Within r²SCAN+U, VCaP2O7 in P-1, triclinic (for T = 300 K) is found to have a κL ∥ a (within one 100 nm grain) of 2.2 W/m·K, a lattice contribution to the thermal conductivity along b within one grain of size 100 nm of 3.0 W/m·K and a κL along c in a single 100 nm grain of 2.4 W/m·K.